Q: What does r²SCAN give for Fe4Mn8Y (Cm, #8)?
A: The Fe a-axis RMS displacement at 298 K is 0.073 Å, the b-axis RMS displacement of Fe at 298 K is 0.068 Å and the r.m.s. amplitude of thermal vibration of Fe along the c-axis at T = 298 K is 0.074 Å.

Task: estimate the r2SCAN+rVV10 and r2SCAN result for AlCdCuTe3 (Cm, #8).
Answer: ⟨ħω_LO⟩ 24 meV